First-principles data

The (11-20) surface of LaNbSi3 (space group P63/mmc) (6.2 Å film) was studied in DFT-r2SCAN, where its work function equals 4.5 eV.